Computed values

Sc6C2NS2 (space group C2/m)
functional: r2SCAN
reflectance (450 nm): 32 %
reflectance (550 nm): 36 %
reflectance (633 nm): 33 %
reflectance (650 nm): 32 %

CuLaPd4Sn2 (space group R-3m, No. 166)
functional: r2SCAN
reflectance (450 nm): 42 %
reflectance (550 nm): 50 %
reflectance (633 nm): 56 %
reflectance (650 nm): 58 %

In4Pt4Sc3 (space group Immm, No. 71)
functional: r2SCAN
reflectance (450 nm): 47 %
reflectance (550 nm): 57 %
reflectance (633 nm): 61 %
reflectance (650 nm): 62 %

AgSe4Sn3 (space group Cmmm, No. 65)
functional: r2SCAN+rVV10
reflectance (450 nm): 55 %
reflectance (550 nm): 52 %
reflectance (633 nm): 50 %
reflectance (650 nm): 50 %